{"compound": "Sc2Co3Zn", "space_group": "R-3m", "method": "r²SCAN", "mean Bader charge (Sc) [e]": 1.47, "mean Bader charge (Co) [e]": -0.78, "mean Bader charge (Zn) [e]": -0.61}
{"compound": "C8H16Cl2S2Se", "space_group": "C2/c", "method": "r2SCAN+rVV10", "mean Bader charge (C) [e]": -0.05, "mean Bader charge (H) [e]": 0.05, "mean Bader charge (Se) [e]": 0.46, "mean Bader charge (S) [e]": 0.07, "mean Bader charge (Cl) [e]": -0.54}
{"compound": "SnPdNiLaAs", "space_group": "P4/nmm", "method": "r²SCAN", "mean Bader charge (La) [e]": 1.57, "mean Bader charge (Ni) [e]": -0.22, "mean Bader charge (Pd) [e]": -0.73, "mean Bader charge (Sn) [e]": -0.01, "mean Bader charge (As) [e]": -0.61}
{"compound": "manganese cobalt silicide (Mn2CoSi)", "space_group": "Pmmm", "method": "r²SCAN", "mean Bader charge (Mn) [e]": 0.33, "mean Bader charge (Co) [e]": -0.37, "mean Bader charge (Si) [e]": -0.29}
{"compound": "C6H16O4SSn", "space_group": "P-1", "method": "r2SCAN+rVV10", "mean Bader charge (Sn) [e]": 2.10, "mean Bader charge (H) [e]": 0.04, "mean Bader charge (C) [e]": -0.09, "mean Bader charge (O) [e]": -1.38, "mean Bader charge (S) [e]": 3.32}
{"compound": "strontium ruthenium fluoride (SrRuF6)", "space_group": "R-3m", "method": "r²SCAN", "mean Bader charge (Sr) [e]": 1.79, "mean Bader charge (Ru) [e]": 2.20, "mean Bader charge (F) [e]": -0.67}
{"compound": "yttrium molybdenum oxide (YMo16O44)", "space_group": "P1", "method": "r2SCAN+U", "mean Bader charge (Y) [e]": 2.39, "mean Bader charge (Mo) [e]": 2.71, "mean Bader charge (O) [e]": -1.04}
{"compound": "La-Zn-Al compound LaZn7Al5", "space_group": "Imm2", "method": "r²SCAN", "mean Bader charge (La) [e]": 1.34, "mean Bader charge (Zn) [e]": -0.52, "mean Bader charge (Al) [e]": 0.46}
{"compound": "plutonium gold arsenide (PuAuAs2)", "space_group": "P4/nmm", "method": "r²SCAN", "mean Bader charge (Pu) [e]": 1.50, "mean Bader charge (Au) [e]": -0.30, "mean Bader charge (As) [e]": -0.60}
{"compound": "Bi2CuPdO6", "space_group": "P21/c", "method": "r2SCAN+U", "mean Bader charge (Bi) [e]": 1.96, "mean Bader charge (Cu) [e]": 1.20, "mean Bader charge (Pd) [e]": 1.44, "mean Bader charge (O) [e]": -1.10}
{"compound": "La-Fe-Al compound La2Fe2Al", "space_group": "P4/mbm", "method": "r²SCAN", "mean Bader charge (La) [e]": 1.06, "mean Bader charge (Fe) [e]": -0.80, "mean Bader charge (Al) [e]": -0.52}
{"compound": "In5Sn2Bi", "space_group": "Pbam", "method": "r²SCAN", "mean Bader charge (In) [e]": 0.19, "mean Bader charge (Sn) [e]": -0.25, "mean Bader charge (Bi) [e]": -0.44}